First-principles data

Sc7RhCl12 (R-3) | DFT (r2SCAN) | closest Sc–Rh contact distance: 2.49 Å | closest Sc–Cl contact distance: 2.57 Å
AgSrBaGe3 (Fmmm) | DFT (r2SCAN) | shortest Ge–Ge bond length: 2.50 Å | closest Ag–Ge contact distance: 2.53 Å | closest Ba–Ge contact distance: 3.44 Å | closest Sr–Ge contact distance: 3.49 Å
BiLaS (I4/mmm) | r²SCAN+rVV10 | closest La–S contact distance: 2.86 Å | shortest Bi–Bi bond length: 3.03 Å
Pt12In3Sb (P4/mmm) | DFT (r2SCAN) | closest Pt–In contact distance: 2.81 Å | shortest Pt–Pt bond length: 2.83 Å | closest Pt–Sb contact distance: 2.84 Å
bismuth sulphate (Bi2(SO4)3) (C2/c) | DFT (r2SCAN) | closest S–O contact distance: 1.47 Å | closest Bi–O contact distance: 2.26 Å
C8H8Ag2CoN6O11 (P-1) | r²SCAN+rVV10 | closest O–H contact distance: 0.97 Å | closest C–O contact distance: 1.23 Å | shortest N–N bond length: 1.32 Å | closest C–N contact distance: 1.34 Å | closest Co–O contact distance: 2.05 Å | closest Ag–N contact distance: 2.14 Å
Al6NbZr (P4/mmm) | DFT (r2SCAN) | shortest Al–Al bond length: 2.75 Å | closest Nb–Al contact distance: 2.75 Å | closest Zr–Al contact distance: 2.75 Å
TeSe (P1) | r²SCAN+rVV10 | shortest Se–Se bond length: 2.42 Å | closest Te–Se contact distance: 2.60 Å
Bi3(TeO6)(BO3) (P63) | DFT (r2SCAN) | closest B–O contact distance: 1.37 Å | closest Te–O contact distance: 1.93 Å | closest Bi–O contact distance: 2.23 Å
SrTiP2O8 (C2/c) | DFT (r2SCAN) | closest P–O contact distance: 1.51 Å | closest Ti–O contact distance: 1.88 Å | closest Sr–O contact distance: 2.63 Å
Ag3SiS4 (Pmn21) | DFT (r2SCAN) | closest Si–S contact distance: 2.12 Å | closest Ag–S contact distance: 2.49 Å
Na2LiMnCO7P (P21/m) | r²SCAN+U | closest C–O contact distance: 1.28 Å | closest P–O contact distance: 1.54 Å | closest Li–O contact distance: 2.02 Å | closest Mn–O contact distance: 2.09 Å | closest Na–O contact distance: 2.26 Å
cristobalite-type phosphoryl nitride (I212121) | DFT (r2SCAN) | closest P–N contact distance: 1.56 Å | closest P–O contact distance: 1.60 Å
MnTlBr3 (Pnma) | r²SCAN+U+rVV10 | closest Mn–Br contact distance: 2.60 Å | closest Tl–Br contact distance: 3.32 Å
Bi8Se9 (R-3m) | r²SCAN+rVV10 | closest Bi–Se contact distance: 2.86 Å | shortest Bi–Bi bond length: 3.00 Å
NiNbP (Pnma) | DFT (r2SCAN) | closest Ni–P contact distance: 2.27 Å | closest Nb–P contact distance: 2.59 Å